Computed values

orthorhombic MoAlO4 (space group Cmmm, No. 65) by r²SCAN+U and HSE06 => highest polar longitudinal frequency 891 cm-1
monoclinic RhAg2F8 (space group C2/m, No. 12) by PBEsol+U => highest polar longitudinal frequency 635 cm-1
trigonal NbAl3Ca3Si2O14 (space group P321, No. 150) by r²SCAN => highest polar longitudinal frequency 1053 cm-1
monoclinic ScYLa2Se6 (space group P21/c, No. 14) by r²SCAN and r²SCAN+rVV10 => highest polar longitudinal frequency 277 cm-1
triclinic IrSi3As2 (space group P1, No. 1) by r²SCAN => highest polar longitudinal frequency 518 cm-1
La(CO3)F (space group P-62m) by r²SCAN => highest polar longitudinal frequency 1596 cm-1
orthorhombic BiY3O7 (space group Cmcm, No. 63) by r²SCAN => highest polar longitudinal frequency 693 cm-1
monoclinic SnTiZr2O8 (space group P2, No. 3) by r²SCAN => highest polar longitudinal frequency 788 cm-1
monoclinic FeP3O9 (space group Cc, No. 9) by r²SCAN+U and HSE06 => highest polar longitudinal frequency 1329 cm-1
triclinic TaLiO3 (space group P-1, No. 2) by r²SCAN => highest polar longitudinal frequency 809 cm-1
trigonal ZrLi2F6 by r²SCAN => highest polar longitudinal frequency 634 cm-1
alpha-PrB3O6 by r²SCAN => highest polar longitudinal frequency 1566 cm-1
Cu2(OH)3Cl (space group P21/m) by r²SCAN+rVV10 and HSE06 => highest polar longitudinal frequency 3643 cm-1
MnTiO3 (space group R3c) by r²SCAN+U and HSE06 => highest polar longitudinal frequency 788 cm-1
chalcopyrite LiInTe2 (space group I-42d) by r²SCAN and r²SCAN+rVV10 => highest polar longitudinal frequency 334 cm-1
monoclinic IrSiTe (space group P21/c, No. 14) by r²SCAN => highest polar longitudinal frequency 446 cm-1